Task: estimate the r2SCAN+rVV10 with HSE06 band edges result for a vertical BiI3/InSe heterostructure of monolayers.
Answer: ΔE_c (BiI3 relative to InSe) -0.544 eV